When RbRh(SO4)2 [C2/m] is calculated with r2SCAN shifted to the HSE06 gap, the refractive index extrapolated to infinite wavelength is 1.75, the high-frequency dielectric constant is 3.05, the n(589 nm) is 1.78, the long-wavelength Δn is 0.035, the optical birefringence at 589 nm is 0.045 and the Abbe's number is 30.

When Cs3Bi3PaSe8 [R-3m] is calculated with r2SCAN+rVV10, the absolute local spin moment on Pa including SOC is 0.81 μ_B.

When 1T-TaSe2 [P-3m1] (-0.8% uniaxial strain along [11-20]) is calculated with HSE06+D3(BJ), the frequency of the lowest Γ-point optical mode (negative values denote imaginary frequencies) is 165.6 1/cm.

When CaCu5-type LaCu5 [P6/mmm] is calculated with r2SCAN, the width of the hyperbolic region is 0.00 eV and the mean ε2 over 800–2500 nm (interband only, no Drude term) is 42.

When holes in CdZnSi2As4 [I-4] is calculated with HSE06 + SOC, the thermopower at 900 K for a doping level of 1e+18 cm⁻³ is 661 μV K⁻¹, the thermopower at 900 K for a doping level of 1e+19 cm⁻³ is 464 μV K⁻¹, the thermopower at 900 K for a doping level of 1e+20 cm⁻³ is 277 μV K⁻¹ and the thermopower at 900 K for a doping level of 1e+21 cm⁻³ is 129 μV K⁻¹.

We ran BEEF-vdW on InSnCu2 [P-3m1] (P-3m1 order with 25% unlike pairs) (remark: doubtful: it includes the strain energy of another functional's geometry) and found that its relative energy vs. the P-3m1 ordering with 50% heteroatomic pairs is 3.926 meV/atom.

When C4H3Cl2NS [P21/c] (at 1.5 GPa) is calculated with MS2, the directionally averaged hole effective mass (harmonic mean) is 2.239 mₑ.

We ran r2SCAN on Sr3In3Al2 [C2/m] and found that its L* is 80, its CIE 1976 a* coordinate is -2, its CIELAB b* is 2 and its C* (CIELAB color) is 3.